{"compound": "LiGeBiSe3", "space_group": "Pm", "method": "r²SCAN", "volume of the conventional unit cell [Å³]": 294.2, "number of formula units Z": 2}
{"compound": "H6Mn3Re", "space_group": "R-3m", "method": "r²SCAN+rVV10", "volume of the conventional unit cell (hexagonal axes) [Å³]": 240.6, "number of atoms in the cell": 30, "volume per atom [Å³]": 8.020}
{"compound": "CdPt5", "space_group": "P4/mmm", "method": "HSE", "volume of the conventional unit cell [Å³]": 94.38, "number of formula units Z": 1}
{"compound": "Fe4O5", "space_group": "Cmcm", "method": "r²SCAN+D4", "volume of the conventional unit cell (36 atoms) [Å³]": 354.2}
{"compound": "MgCd2BeS4", "space_group": "Pm", "method": "r²SCAN", "volume of the conventional unit cell (Z = 1) [Å³]": 173.7, "volume per atom [Å³]": 21.71}
{"compound": "GeO4Sn", "space_group": "Imm2", "method": "rigid-ion Morse (force field)", "volume of the conventional unit cell [Å³]": 511.5, "number of formula units Z": 8}
{"compound": "C24H26N2O18", "space_group": "P-1", "method": "r²SCAN+rVV10", "volume of the conventional unit cell [Å³]": 608.3, "number of atoms in the cell": 70}
{"compound": "Hf2N4ScTa2", "space_group": "R-3m", "method": "r²SCAN", "volume of the conventional unit cell (hexagonal axes, Z = 3) [Å³]": 327.5}
{"compound": "Mg2Hf2SbAs", "space_group": "Cmcm", "method": "PET-OMat-S (machine-learned potential)", "volume of the conventional unit cell [Å³]": 525.1, "number of atoms in the cell": 24}
{"compound": "In3P2Sb", "space_group": "Imm2", "method": "PBE+D3(BJ)", "volume of the conventional unit cell [Å³]": 344.7, "number of formula units Z": 2}
{"compound": "Al9Nb2W", "space_group": "Fmmm", "method": "PET-MAD-S 1.6 (machine-learned potential)", "volume of the conventional unit cell [Å³]": 740.6, "number of atoms in the cell": 48}
{"compound": "CrB-type vanadium monoboride", "method": "r²SCAN", "volume of the conventional unit cell (8 atoms) [Å³]": 71.92}
{"compound": "B20 AlPt", "method": "MEAM (force field)", "volume of the conventional unit cell [Å³]": 116.0, "number of atoms in the cell": 8}
{"compound": "ScInO3", "space_group": "R-3", "method": "GGA-PBEsol", "volume of the conventional unit cell (hexagonal axes, Z = 6) [Å³]": 391.9}
{"compound": "F3HgRb", "space_group": "Cmce", "method": "r²SCAN", "volume of the conventional unit cell [Å³]": 806.4, "number of formula units Z": 8, "volume per atom [Å³]": 20.16}
{"compound": "antiperovskite CGaMn3", "method": "GGA-PBEsol", "volume of the conventional unit cell (Z = 1) [Å³]": 53.20}
{"compound": "Ba2O6PbTi", "space_group": "Fm-3m", "method": "r²SCAN", "volume of the conventional unit cell (Z = 4) [Å³]": 565.3}
{"compound": "Co5FeLi2", "space_group": "I4/mmm", "method": "GGA-PBEsol", "volume of the conventional unit cell (Z = 2) [Å³]": 169.8, "volume per atom [Å³]": 10.61}
{"compound": "Na4Ra2SnAs4", "space_group": "P63cm", "method": "r²SCAN+rVV10", "volume of the conventional unit cell (Z = 6) [Å³]": 2066}
{"compound": "O8SiSnZn4", "space_group": "P3m1", "method": "r²SCAN", "volume of the conventional unit cell [Å³]": 161.0, "number of formula units Z": 1, "volume per atom [Å³]": 11.50}
{"compound": "DyNaO2", "space_group": "C2/c", "method": "r²SCAN+rVV10", "volume of the conventional unit cell (32 atoms) [Å³]": 428.8}
{"compound": "HfMo2Si2C5", "space_group": "P3m1", "method": "GGA-PBEsol", "volume of the conventional unit cell [Å³]": 121.8, "number of atoms in the cell": 10}
{"compound": "Cd3SeTe2", "space_group": "I-4m2", "method": "r²SCAN", "volume of the conventional unit cell (Z = 2) [Å³]": 393.5, "volume per atom [Å³]": 32.79}
{"compound": "N2OZr2", "space_group": "C2/m", "method": "HSE", "volume of the conventional unit cell [Å³]": 360.9, "number of atoms in the cell": 30}